Simulation summary

monoclinic Zn₃Te₂Se (Cc), Nd on the Zn site, site 4a at 0 0.08 0, in the growth that favours it most
functional: r²SCAN+rVV10 with HSE06 band edges
remark: further charges may be stable
defect formation energy of the +1 charge state for EF at the valence band edge: 0.61 eV
defect formation energy of the 0 charge state for EF at the valence band edge: 2.82 eV
defect formation energy of the -1 charge state for EF at the valence band edge: 4.96 eV
defect formation energy of the -2 charge state for EF at the valence band edge: 7.68 eV

Ga4SiO8 (C2/m), Mn on Ga's site, site 4i at 0.46 0 0.28, in the growth that favours it most
functional: r²SCAN with HSE06 band edges
remark: further charges may be stable
defect formation energy of the -1 charge state for EF at the valence band edge: 4.04 eV

Bi2Te3 (C2/m), Bi vacancy, site 4i at 0.02 0 0.29, in the growth that favours it most
functional: r²SCAN+rVV10 with HSE06 band edges
defect formation energy of the +1 charge state for EF at the valence band edge: 0.20 eV
defect formation energy of the 0 charge state for EF at the valence band edge: 0.73 eV
defect formation energy of the -1 charge state for EF at the valence band edge: 0.99 eV
defect formation energy of the -2 charge state for EF at the valence band edge: 1.83 eV
defect formation energy of the -3 charge state for EF at the valence band edge: 1.87 eV

tetragonal MgCdSi₂P₄ (I4̄), Si vacancy, site 2d at 0 0.5 0.75, in the growth that favours it most
functional: r²SCAN with HSE06 band edges
remark: further charges may be stable
defect formation energy of the -4 charge state for EF at the valence band edge: 10.73 eV

trigonal InGa₃N₄ (P3m1), Ho on the In site, in equilibrium with the phases into which the crystal would decompose
functional: r²SCAN with HSE06 band edges
defect formation energy of the 0 charge state for EF at the valence band edge: 0.93 eV

rhombohedral CdIn₄As₄Se (R3m), Sn on the In site, site 3a at 0 0 0.4, in the growth that favours it most
functional: r²SCAN+rVV10 with HSE06 band edges
remark: Its formation energy is below zero at every Fermi level, so either the crystal takes up this defect in bulk, or a competing phase that would limit it isn't listed
defect formation energy of the +1 charge state for EF at the valence band edge: -0.68 eV
defect formation energy of the 0 charge state for EF at the valence band edge: -0.25 eV

monoclinic CuNb₃O₈ (P2₁/c), Dy on the Cu site, in the growth that favours it most
functional: r²SCAN with HSE06 band edges
remark: further charges may be stable
defect formation energy of the +2 charge state for EF at the valence band edge: -0.03 eV
defect formation energy of the +1 charge state for EF at the valence band edge: 1.44 eV

monoclinic CsSbPo₂ (P2₁/c), Mg on the Sb site, in the growth that favours it most
functional: r²SCAN+rVV10 with HSE06 band edges
defect formation energy of the +1 charge state for EF at the valence band edge: 0.38 eV
defect formation energy of the -1 charge state for EF at the valence band edge: 1.10 eV

cubic Sr₆SnO₈ (Fm3̄m), Sn-on-Sr antisite defect, in the growth that favours it most
functional: r²SCAN with HSE06 band edges
remark: further charges may be stable
defect formation energy of the +2 charge state for EF at the valence band edge: -3.83 eV
defect formation energy of the +1 charge state for EF at the valence band edge: -0.79 eV
defect formation energy of the 0 charge state for EF at the valence band edge: 1.39 eV

triclinic Ag₆Mo₁₀O₃₃ (P1̄), Ta on the Mo site, site 2i at 0.18 -0.0 0.68, in equilibrium with the phases into which the crystal would decompose
functional: r²SCAN with HSE06 band edges
remark: further charges may be stable
defect formation energy of the -1 charge state for EF at the valence band edge: 2.80 eV

ilmenite-type TiSnO3 (R-3), Ti on Sn's site, in the growth that favours it most
functional: r²SCAN+rVV10 with HSE06 band edges
remark: further charges may be stable
defect formation energy of the +1 charge state for EF at the valence band edge: 1.54 eV

orthorhombic Ga₂Te₅ (Cmc2₁), I on the Te site, site 4a at 0 0.14 0.57, in the growth that favours it most
functional: r²SCAN+rVV10 with HSE06 band edges
defect formation energy of the +1 charge state for EF at the valence band edge: 0.48 eV
defect formation energy of the 0 charge state for EF at the valence band edge: 1.71 eV
defect formation energy of the -1 charge state for EF at the valence band edge: 2.56 eV

AgMgGaSe3 (Cm), Sr on Ag's site, in the growth that favours it most
functional: r²SCAN+rVV10 with HSE06 band edges
defect formation energy of the +1 charge state for EF at the valence band edge: 0.99 eV
defect formation energy of the 0 charge state for EF at the valence band edge: 2.25 eV
defect formation energy of the -1 charge state for EF at the valence band edge: 4.07 eV

AuGaS2 (Cc), F on S's site, site 4a at 0.17 0.38 0.18, in the growth that favours it most
functional: r²SCAN with HSE06 band edges
remark: further charges may be stable
defect formation energy of the +1 charge state for EF at the valence band edge: 1.00 eV
defect formation energy of the -1 charge state for EF at the valence band edge: 2.92 eV
defect formation energy of the -2 charge state for EF at the valence band edge: 4.94 eV
defect formation energy of the -3 charge state for EF at the valence band edge: 6.87 eV

BaGeSi3O9 (P-6c2), Sb on Ge's site, in the growth that favours it most
functional: r²SCAN with HSE06 band edges
defect formation energy of the +1 charge state for EF at the valence band edge: -3.05 eV
defect formation energy of the 0 charge state for EF at the valence band edge: 1.73 eV
defect formation energy of the -1 charge state for EF at the valence band edge: 5.91 eV

HgCdO2 (R-3m), Hg on Cd's site, in equilibrium with the phases into which the crystal would decompose
functional: r²SCAN with HSE06 band edges
defect formation energy of the +1 charge state for EF at the valence band edge: 0.31 eV
defect formation energy of the 0 charge state for EF at the valence band edge: 0.64 eV